First-principles data

formula  symmetry  system  method  result
LaFeSi2  Cmcm  -  r2SCAN+SOC  MAE density 0.12 MJ/m³; magnetic anisotropy energy (MAE) 0.054 meV per magnetic atom
TaCl5  C2/m  geometry optimized at the r²SCAN+rVV10 level  diffusion Monte Carlo  cohesive energy (E_c) 3.97 eV atom⁻¹